First-principles data

tetragonal Sn(110) on a trigonal ZrS2(0001) substrate / r2SCAN+rVV10 with HSE06 band edges (remark: this method failed a lab check: a barrier's change between two metals on one substrate) / n-type SBH: 0.26 eV / p-type SBH: 1.41 eV